Simulation summary

1. monoclinic Y3CoTe (P2_1/m), +4.5% shear, axes [010] and [100]: HSE12s (remark: doubtful: the cells may differ in a second way, such as a distortion that only some of them made, so their differences needn't come from the stated change) electronic DOS in a window of about ±0.2 eV centered on the Fermi energy 0.425 states/eV per atom, strain energy -4.999 meV per atom, τ 0.884 GPa